DFT results

Bi₅TiCe₃ (P6₃/mcm, hexagonal) by a learned potential, quasi-harmonic to first order, at constant pressure, on a structure that the potential relaxed and DFT didn't -> constant-pressure heat capacity at room temperature from a machine-learning potential 225.0 J/(mol K)